Simulation summary

[HSE06 hybrid DFT] Mg6Hf9N16 (P-42m): unit cell volume = 360.2 Å³, number of atoms in the cell = 31
[BLYP] GeSi₅C₅Sn (#156): unit cell volume = 160.2 Å³, number of formula units Z = 1
[PET-OMat-S (machine-learned potential)] Ge7C (P3m1): unit cell volume (8 atoms) = 166.9 Å³, volume per atom = 20.87 Å³
[DFT (PBEsol)] HfSnO₄ (#109): unit cell volume = 295.7 Å³, number of formula units Z = 4
[r2SCAN+D4] Ga₂BiAsO₈ (#65): unit cell volume = 251.5 Å³, number of atoms in the cell = 24
[PET-OMat-S (machine-learned potential)] PtCdAl4 (C2/m): unit cell volume (12 atoms) = 231.1 Å³, volume per atom = 19.26 Å³
[HISS] ScInZr₂O₄ (#65): unit cell volume (16 atoms) = 208.4 Å³
[PET-OMAD-S (machine-learned potential)] Zn₂SeTe (#156): unit cell volume = 100.7 Å³, number of formula units Z = 1